Computed values

Task: estimate the B3LYP result for Ca2LaO6Ta (R-3, rhombohedral).
Answer: bulk modulus 129 GPa

Q: What does r2SCAN give for AsBi3Ga2In2 (Pmm2, orthorhombic) (remark: metallic, and in good metals electrons carry most of the heat; the lattice part leaves out scattering by electrons, so may be too high)?
A: The lowest optical phonon at the zone centre (negative if imaginary) is 26.40 cm⁻¹, the mean lattice thermal conductivity at 300 K is 4.203 W/(m K) and the mean lattice thermal conductivity at 300 K with a single isotope of each element is 4.213 W/(m K).

Q: What does r²SCAN with HSE06 band edges give for a germanium monovacancy in skutterudite Co2Ge3S3 (R-3, rhombohedral) (site 18f at 0.01 0.84 0.34, in the growth that favours it most) (remark: further charges may be stable)?
A: The formation energy with Fermi level in mid gap is 1.17 eV.

Q: What does r²SCAN+rVV10 with HSE06 band edges give for a selenium monovacancy in AsBa2BrSe3 (Pnma, orthorhombic) (site 8d at 0.21 0.0 0.42) (remark: further charges may be stable)?
A: The zero phonon line (electron capture at charge +1) is 1.67 eV, the relaxation energy (electron capture at charge +1) is 0.52 eV, the mean phonon energy (electron capture at charge +1) is 19 meV, the lower bound on the Huang Rhys factor (electron capture at charge +1) is 27.7, the classical barrier to nonradiative capture (electron capture at charge +1) is 0.63 eV and the emission peak if radiative (electron capture at charge +1) is 1.15 eV.

Task: estimate the r2SCAN result for Se5Sr2Te (Cmm2, orthorhombic).
Answer: formation energy -1.13 eV/atom

Task: estimate the PET-OMat-S (machine-learned potential) result for Br6Li2MnTl (P-1, triclinic).
Answer: formation energy -1.20 eV/atom

Task: estimate the HSE06 + spin-orbit coupling result for electrons in Hf2ZrNi4Bi2Sb2 (I-42m).
Answer: Seebeck coefficient at 300 K (doping 1e+18 per cm³) -496 μV/K, Seebeck coefficient at 300 K (doping 1e+19 per cm³) -306 μV/K, Seebeck coefficient at 300 K (doping 1e+20 per cm³) -148 μV/K and Seebeck coefficient at 300 K (doping 1e+21 per cm³) -47 μV/K

Task: estimate the r2SCAN result for BaGa3Mg9 (C2/m, monoclinic).
Answer: interband ε2 (0.5 eV) 113, interband ε2 (0.75 eV) 81, interband ε2 (1 eV) 58, interband ε2 (1.25 eV) 47, interband ε2 (1.5 eV) 36 and interband ε2 (2 eV) 21